Formula, Symmetry, Case, Theory, Result
hexagonal NbCrGe, P-62m, -, r²SCAN, niobium site moment -0.41 μB; chromium site moment 2.68 μB
tetragonal Cs2InF5, P4/mmm, under biaxial strain of +0.75% in the (001) plane, HSE06, computed lowest direct bandgap 7.029 eV
orthorhombic indium oxybromide (InOBr), Pmmn, -, HSE06, optical dielectric constant 3.73; index of refraction (n) 1.93; optical birefringence 0.212; below-gap reflectance 0.101; αel 7.25 Å³ per formula unit
triclinic SrCaMg4Al4N8, P1, -, DD-RSH-CAM, median ħω of optical transitions 8.783 eV
ZrVS2, Pmma, -, r²SCAN, net spin moment 0.44 Bohr magnetons per atom
Cs2CrCl4, I4/mmm, -, r2SCAN+U+rVV10, luminous transmittance T_lum for a 10 nm thin film 99 %; hyperbolic bandwidth 0.31 eV; ⟨ε2^inter⟩ (800–2500 nm) 1.1
trigonal Cd5HgSe3Te3, P3m1, -, GGA-PBEsol, lowest zone-centre optic mode frequency (negative when imaginary) 16.84 cm^-1; average lattice thermal conductivity at 300 K 1.851 W/m·K; directionally averaged lattice thermal conductivity at 300 K without isotope scattering 1.865 W/m·K
tetragonal Zr8Ru3Pd, P4/mmm, same cell size and shape as Ti8Ru3Pd, HSE03, computed Eg 0.00 eV
CaTi2Rh3, P4/mmm, "(001) surface, another cut", r²SCAN, E_surf 1.58 J m-2
AgInP2Se6, P-31c, "sheet, 2 layers", HSE06+D3, cleavage energy 0.22 J m-2
monoclinic BCBF (BaCa(BO3)F), Cm, hole transport, r2SCAN + spin-orbit coupling, peak relaxation-time-normalized power factor at 300 K 6.4 ×10¹⁰ W/(m K² s); peak relaxation-time-normalized power factor at 600 K 5.9 ×10¹⁰ W/(m K² s); peak relaxation-time-normalized power factor at 900 K 4.6 ×10¹⁰ W/(m K² s)
RaCdAs2O7, P-1, -, r²SCAN, electron occupation of the 2p subshell per oxygen atom 5.1; occupied O 2p band centre relative to the VBM -2.11 eV
triclinic C18H10Cl8CuF4N2S2, P-1, -, r2SCAN + spin-orbit coupling, m_orb(Cu) for M ∥ [−0.32 1 0.22] 0.014 μB; m_orb(Cu) for M ∥ [1 0.61 −0.77] 0.024 μB
rhombohedral CsYZn2Cl8, R-3, -, r2SCAN+rVV10, ΔHf -2.02 eV atom⁻¹
Y3Au4Ga4, Immm, -, r²SCAN, unscreened Drude ħω_p 4.64 eV; smallest principal Drude plasma energy ħω_p 2.49 eV; energy of the lowest-lying plasmon 12.57 eV; quasi-static Q_LSPR (−ε1/ε2) at 633 nm 0.41; solar absorptivity of the opaque material 39 %; luminous transmittance T_lum for a 10 nm thin film 37 %
monoclinic barium disulfide (BaS2), C2/c, hole transport, r2SCAN + spin-orbit coupling, peak relaxation-time-normalized power factor at 300 K 17 ×10¹⁰ W/(m K² s); peak relaxation-time-normalized power factor at 600 K 33 ×10¹⁰ W/(m K² s); peak relaxation-time-normalized power factor at 900 K 40 ×10¹⁰ W/(m K² s)